With revPBE, we obtain for Cr₂HfZrN₄ [P2/m] (remark: another spin order may be lower) a magnetic moment of 4.11 μB per formula unit.
With r2SCAN+U, we obtain for PdCr₂O₄ [I4₁/amd] a magnetic moment per formula unit of 4.00 μB.